Simulation summary

GeNb2O6 in Cc, holes / r²SCAN with spin–orbit coupling / 300 K Seebeck coefficient when doped to 1e+18 carriers per cubic centimeter 626 μV/K / 300 K Seebeck coefficient when doped to 1e+19 carriers per cubic centimeter 428 μV/K / 300 K Seebeck coefficient when doped to 1e+20 carriers per cubic centimeter 233 μV/K / 300 K Seebeck coefficient when doped to 1e+21 carriers per cubic centimeter 69 μV/K
ZnAlSbTe in R3m / r²SCAN / ε_elec from r2SCAN 9.02